{"compound": "monoclinic LuScGaAlO6", "space_group": "#8", "method": "MACE-MPA-0 (machine-learned potential)", "cell volume V [Å³]": 228.1, "number of formula units Z": 2}
{"compound": "Al2VBr8", "space_group": "C2/c", "method": "r²SCAN+U+rVV10", "unit cell volume (44 atoms) [Å³]": 1315}
{"compound": "HfMoSi4", "space_group": "P4/mmm", "method": "PBEsol", "unit cell volume (Z = 1) [Å³]": 86.71}
{"compound": "orthorhombic strontium niobium oxide SrNb2O5", "space_group": "#65", "method": "r²SCAN+rVV10", "unit cell volume [Å³]": 196.8, "number of formula units Z": 2}
{"compound": "hexagonal V3S4 (trivanadium tetrasulfide)", "space_group": "#176", "method": "r2SCAN", "unit cell volume (Z = 2) [Å³]": 257.6}
{"compound": "GeNCl", "space_group": "Pca21", "method": "r²SCAN+D4", "volume of the conventional unit cell (Z = 4) [Å³]": 236.4, "volume per atom [Å³]": 19.70}
{"compound": "rhombohedral GaBAs2", "space_group": "#160", "method": "PBEsol", "unit cell volume (hexagonal axes) [Å³]": 217.9, "number of formula units Z": 3, "volume per atom [Å³]": 18.16}
{"compound": "tetragonal BaN2 (barium diazenide)", "space_group": "#139", "method": "GAM", "unit-cell volume (6 atoms) [Å³]": 116.9}
{"compound": "YRhBi", "space_group": "F-43m", "method": "r2SCAN", "unit cell volume (Z = 4) [Å³]": 291.5}
{"compound": "cubic Ag2HgSn intermetallic", "space_group": "#216", "method": "PET-MAD-S 1.6 (machine-learned potential)", "unit cell volume [Å³]": 338.6, "number of formula units Z": 4}
{"compound": "orthorhombic MgRh4In3 intermetallic", "space_group": "#65", "method": "PBEsol", "unit cell volume (16 atoms) [Å³]": 253.4}
{"compound": "cubic Sr(NO3)2 (strontium dinitrate)", "space_group": "#205", "method": "HSE06", "unit cell volume (Z = 4) [Å³]": 482.8}
{"compound": "hexagonal iron gallium sulfide Fe2Ga2S5", "space_group": "#194", "method": "r²SCAN+rVV10", "cell volume V (18 atoms) [Å³]": 338.9}
{"compound": "rhombohedral Sr2Pb(AsO4)2", "space_group": "#166", "method": "PBEsol", "unit-cell volume (hexagonal axes) [Å³]": 540.9, "number of atoms in the cell": 39, "volume per atom [Å³]": 13.87}
{"compound": "tetragonal strontium rhodium silicide SrRh2Si2", "space_group": "#139", "method": "r2SCAN", "volume of the conventional unit cell (Z = 2) [Å³]": 179.8}
{"compound": "alpha-lithium aluminium oxide", "method": "LDA", "volume of the conventional unit cell (hexagonal axes, 12 atoms) [Å³]": 93.39}
{"compound": "Ba2CaN2", "space_group": "I4/mmm", "method": "PBE+D4", "unit cell volume [Å³]": 253.9, "number of atoms in the cell": 10}
{"compound": "GdY3Sc4O12", "space_group": "Pm", "method": "SevenNet-l3i5+D3(BJ) (machine-learned potential)", "cell volume V [Å³]": 247.3, "number of atoms in the cell": 20}
{"compound": "rhombohedral CuGePTe", "space_group": "#160", "method": "r2SCAN", "conventional cell volume (hexagonal axes) [Å³]": 277.3, "number of atoms in the cell": 12}
{"compound": "hexagonal lithium vanadium iodide LiVI3", "space_group": "#194", "method": "HSE06", "remark": "not the ground state", "conventional cell volume (Z = 2) [Å³]": 373.1, "volume per atom [Å³]": 37.31}
{"compound": "trigonal barium zinc oxide Ba2ZnO3", "space_group": "#164", "method": "HSE06", "unit cell volume (6 atoms) [Å³]": 100.2, "volume per atom [Å³]": 16.70}
{"compound": "Na2Hg3S4", "space_group": "Ibam", "method": "r²SCAN+rVV10", "unit cell volume (Z = 4) [Å³]": 856.4, "volume per atom [Å³]": 23.79}
{"compound": "tetragonal yttrium gold germanide YAu3Ge", "space_group": "#99", "method": "AM05", "conventional cell volume (5 atoms) [Å³]": 98.36}
{"compound": "orthorhombic In2Al2N3P", "space_group": "#25", "method": "PBEsol", "unit cell volume (8 atoms) [Å³]": 118.7, "volume per atom [Å³]": 14.84}